With r2SCAN, we obtain for MgZnAl (space group #63) a volume of the unit cell (Z = 4) of 213.8 Å³.

Calculations on GaSn3C3N (space group #6) with SevenNet-0 (machine-learned potential) yield a conventional cell volume (Z = 1) of 123.0 Å³.

Calculations on Cs2Hg2Br2I3Cl (space group #6) with SevenNet-0 (machine-learned potential) (remark: doubtful: it relaxed to a cell whose proportions differ from the given one's by over 8%) yield a volume of the unit cell of 499.7 Å³ and a number of formula units Z of 1.

Calculations on As (space group #221) with AM05 yield a conventional cell volume of 19.45 Å³, a number of atoms in the cell of 1 and a volume per atom of 19.45 Å³.

Calculations on B2 AuLu (space group Pm-3m) with LDA yield a volume of the unit cell (Z = 1) of 40.83 Å³ and a volume per atom of 20.41 Å³.

With r2SCAN+rVV10, we obtain for Cs4ZnSe3 (space group #198) a conventional cell volume (32 atoms) of 1246 Å³.

Calculations on Rb3ScP2 (space group #72) with r2SCAN yield a unit cell volume (24 atoms) of 837.6 Å³.

Calculations on Ta2WCo (space group #225) with PBE yield a unit-cell volume (16 atoms) of 254.4 Å³.

With PET-OMat-S (machine-learned potential), we obtain for CuCdZn2O4 (space group #156) a conventional cell volume (8 atoms) of 106.3 Å³.

With PBEsol, we obtain for InGa2P3 (space group P3m1) a unit-cell volume of 131.2 Å³ and a number of formula units Z of 1.

Calculations on KClO4 (space group #88) with PBE0 yield a volume of the conventional unit cell (Z = 4) of 375.8 Å³.

With OFR2, we obtain for orthorhombic NiGe a conventional cell volume (8 atoms) of 105.2 Å³.